Computed values

- monoclinic ZrS2 (zirconium(IV) sulfide) (C2/m): r2SCAN+D3(BJ) unit cell volume (18 atoms) 407.2 Å³, volume per atom 22.62 Å³
- Cu2NiWS6 (P21): r2SCAN+rVV10 unit cell volume 400.0 Å³, number of formula units Z 2
- cubic Cu7Al (Fm-3m): r2SCAN unit cell volume 376.6 Å³, number of formula units Z 4
- Ba4Pt2Ga3 (C2/m): r2SCAN unit cell volume (Z = 2) 541.8 Å³
- orthorhombic CaHgF4 (Cmmm): PBE+D3(BJ) unit cell volume (12 atoms) 200.1 Å³
- theta-aluminum oxide: r2SCAN unit cell volume 187.4 Å³, number of atoms in the cell 20
- 1T-palladium diselenide: optB88-vdW unit cell volume (3 atoms) 63.24 Å³
- orthorhombic Pt5NiCu6 (Immm): PET-OMat-S (machine-learned potential) unit cell volume (Z = 2) 322.4 Å³
- Al2SnTe (I-42d): r2SCAN+rVV10 unit cell volume (Z = 4) 480.2 Å³
- trigonal Pt2AgSe3 (P-3m1): PBEsol unit cell volume 238.9 Å³, number of atoms in the cell 12, volume per atom 19.91 Å³
- CsNi3Ge4 (R-3m): PBEsol unit cell volume (hexagonal axes) 925.4 Å³, number of formula units Z 6
- tetragonal MnSi2 (manganese disilicide) (P4/mmm): PET-OMat-S (machine-learned potential) unit cell volume (Z = 1) 39.94 Å³
- rhombohedral NaInSe2 (R-3m): B3LYP unit cell volume (hexagonal axes, Z = 3) 303.5 Å³, volume per atom 25.29 Å³
- monoclinic Ca4FeO5 (C2/m): r2SCAN+U unit cell volume 260.6 Å³, number of formula units Z 2, volume per atom 13.03 Å³
- SrPbHf2O6 (Imm2): r2SCAN unit cell volume 274.0 Å³, number of formula units Z 2, volume per atom 13.70 Å³
- cubic HfZr3C4 (Pm-3m): PBEsol unit cell volume 100.8 Å³, number of formula units Z 1
- monoclinic CoAgRu6 (P2/m): MACE-MPA-0 (machine-learned potential) unit cell volume (8 atoms) 112.2 Å³
- PbO2 (I4/m): r2SCAN unit cell volume 424.3 Å³, number of atoms in the cell 24
- cubic AuS (gold monosulfide) (Fm-3m): SCAN unit cell volume (Z = 4) 140.2 Å³
- Y6C2O2N (P-3m1): r2SCAN unit cell volume (Z = 1) 186.0 Å³, volume per atom 16.91 Å³
- BaSb2Nb2O9 (I4/mmm): rev-vdW-DF2 unit cell volume 371.7 Å³, number of formula units Z 2
- tetragonal HfTiNbGe (P4mm): PBEsol unit cell volume 68.79 Å³, number of formula units Z 1
- MoPd (Pm-3m): PBEsol unit cell volume 30.38 Å³, number of formula units Z 1, volume per atom 15.19 Å³
- CuAuSn (R-3m): HSE03 unit cell volume (hexagonal axes) 349.0 Å³, number of formula units Z 6, volume per atom 19.39 Å³